Calculated properties

Compound & Space group & Functional & Result \\
\hline
SrZnSb & C2/m & r2SCAN+rVV10 & average on-site force constant of Sr 68 N/m; average on-site force constant of Zn 64 N/m; average on-site force constant of Sb 90 N/m \\
CaCuP4O12 & C2/c & r2SCAN & average on-site force constant of Ca 147 N/m; average on-site force constant of Cu 163 N/m; average on-site force constant of P 1026 N/m; average on-site force constant of O 388 N/m \\
Ga2GeO4F2 & Pnma & r2SCAN & average on-site force constant of Ga 318 N/m; average on-site force constant of Ge 567 N/m; average on-site force constant of O 288 N/m; average on-site force constant of F 147 N/m \\
Ag2MgMnO4 & P2/m & r2SCAN+U & average on-site force constant of Ag 144 N/m; average on-site force constant of Mg 195 N/m; average on-site force constant of Mn 417 N/m; average on-site force constant of O 221 N/m \\
Zn(O2)F2 & P2/c & r2SCAN+rVV10 & average on-site force constant of Zn 183 N/m; average on-site force constant of O 404 N/m; average on-site force constant of F 114 N/m \\
MgZnNiTi3O9 & P3 & r2SCAN+U & average on-site force constant of Mg 157 N/m; average on-site force constant of Zn 134 N/m; average on-site force constant of Ni 179 N/m; average on-site force constant of Ti 386 N/m; average on-site force constant of O 215 N/m \\
GdRh3C & Pm-3m & r2SCAN & average on-site force constant of Gd 136 N/m; average on-site force constant of Rh 123 N/m; average on-site force constant of C 151 N/m \\
CuMg(SeO3)2 & C2/m & r2SCAN & average on-site force constant of Cu 229 N/m; average on-site force constant of Mg 139 N/m; average on-site force constant of Se 563 N/m; average on-site force constant of O 245 N/m \\
CoCrSbO6 & P4_2nm & r2SCAN+U & average on-site force constant of Co 429 N/m; average on-site force constant of Cr 404 N/m; average on-site force constant of Sb 522 N/m; average on-site force constant of O 259 N/m \\
AgBiF4 & P4/mmm & r2SCAN & average on-site force constant of Ag 54 N/m; average on-site force constant of Bi 176 N/m; average on-site force constant of F 65 N/m \\
ZnBr2 & I4_1/acd & r2SCAN+rVV10 & average on-site force constant of Zn 109 N/m; average on-site force constant of Br 82 N/m \\
K3Na(SO4)2 & P-3m1 & r2SCAN & average on-site force constant of K 44 N/m; average on-site force constant of Na 55 N/m; average on-site force constant of S 1244 N/m; average on-site force constant of O 349 N/m \\
LaCu3Fe4O12 & Im-3 & r2SCAN+U & average on-site force constant of La 199 N/m; average on-site force constant of Cu 353 N/m; average on-site force constant of Fe 223 N/m; average on-site force constant of O 198 N/m \\
Zn2GeSiAs4 & I-4 & r2SCAN & average on-site force constant of Zn 108 N/m; average on-site force constant of Ge 190 N/m; average on-site force constant of Si 208 N/m; average on-site force constant of As 177 N/m \\
Al4SnO7 & Pmn2_1 & r2SCAN & average on-site force constant of Al 456 N/m; average on-site force constant of Sn 146 N/m; average on-site force constant of O 292 N/m \\
Rb4MgCdPb2 & C2/m & r2SCAN & average on-site force constant of Rb 17 N/m; average on-site force constant of Mg 47 N/m; average on-site force constant of Cd 49 N/m; average on-site force constant of Pb 54 N/m \\
Cu3NbSe2S2 & Cmm2 & r2SCAN & average on-site force constant of Cu 76 N/m; average on-site force constant of Nb 389 N/m; average on-site force constant of Se 144 N/m; average on-site force constant of S 159 N/m \\
RbNdW2O8 & C2/c & r2SCAN & average on-site force constant of Rb 45 N/m; average on-site force constant of Nd 205 N/m; average on-site force constant of W 828 N/m; average on-site force constant of O 255 N/m \\
low-temperature 2H-BaMnO3 & - & r2SCAN+U & average on-site force constant of Ba 82 N/m; average on-site force constant of Mn 478 N/m; average on-site force constant of O 193 N/m \\
Ba4CeMn3O12 & R-3m & r2SCAN+U & average on-site force constant of Ba 83 N/m; average on-site force constant of Ce 340 N/m; average on-site force constant of Mn 454 N/m; average on-site force constant of O 170 N/m \\
Sr4Ru4O11 & P1 & r2SCAN & average on-site force constant of Sr 98 N/m; average on-site force constant of Ru 377 N/m; average on-site force constant of O 158 N/m \\
Ag2CdGeTeSe3 & Cm & r2SCAN+rVV10 & average on-site force constant of Ag 54 N/m; average on-site force constant of Cd 73 N/m; average on-site force constant of Ge 182 N/m; average on-site force constant of Te 114 N/m; average on-site force constant of Se 120 N/m \\
La2TeS2 & Immm & r2SCAN+rVV10 & average on-site force constant of La 121 N/m; average on-site force constant of Te 65 N/m; average on-site force constant of S 93 N/m \\
BaPdSn3 & I4mm & r2SCAN & average on-site force constant of Ba 56 N/m; average on-site force constant of Pd 102 N/m; average on-site force constant of Sn 88 N/m \\
3R β-CuSCN & R3m & r2SCAN & average on-site force constant of Cu 81 N/m; average on-site force constant of C 749 N/m; average on-site force constant of N 648 N/m; average on-site force constant of S 240 N/m \\
Li4GeS4 & Pnma & r2SCAN & average on-site force constant of Li 40 N/m; average on-site force constant of Ge 274 N/m; average on-site force constant of S 124 N/m \\
BaSn2S5 & Pccn & r2SCAN+rVV10 & average on-site force constant of Ba 57 N/m; average on-site force constant of Sn 202 N/m; average on-site force constant of S 116 N/m \\
Zn4MnOS4 & Cm & r2SCAN & average on-site force constant of Zn 116 N/m; average on-site force constant of Mn 128 N/m; average on-site force constant of O 149 N/m; average on-site force constant of S 156 N/m \\
MgIrF6 & P312 & r2SCAN & average on-site force constant of Mg 157 N/m; average on-site force constant of Ir 806 N/m; average on-site force constant of F 143 N/m \\
Cs2NiO2 & I4/mmm & r2SCAN+U+rVV10 & average on-site force constant of Cs 36 N/m; average on-site force constant of Ni 335 N/m; average on-site force constant of O 176 N/m \\
monoclinic Sr2MnMoO6 & - & r2SCAN+U & average on-site force constant of Sr 104 N/m; average on-site force constant of Mn 142 N/m; average on-site force constant of Mo 524 N/m; average on-site force constant of O 174 N/m \\
HfMoP & P-62m & r2SCAN & average on-site force constant of Hf 189 N/m; average on-site force constant of Mo 282 N/m; average on-site force constant of P 214 N/m \\